Calculated properties

Ba6CeO8 [Fm-3m] / DFT (r2SCAN) / unit cell volume 1301 Å³ / number of atoms in the cell 60
TaNbN [P4/nmm] / HISS+SOC / unit cell volume (6 atoms) 77.43 Å³